## HfSb in P2₁3, #198
DFT-LDA results
unit cell volume (8 atoms): 168.6 Å³
volume per atom: 21.07 Å³